Calculated properties

Zr4Pt2Pd2AlGa3 (Imm2) by SG4 (remark: doubtful: it includes the strain energy of another functional's geometry) → energy of mixing from Zr2PtPdGa2 and Zr2PtPdAl2 in the P-6m2 structure -3.520 meV/atom